First-principles data

## CsCl-type iron monosilicide
DFT (r2SCAN) results
states at the Fermi level per eV per atom of its element (Fe 3d): 0.24
states at the Fermi level per eV per atom of its element (Si 3p): 0.010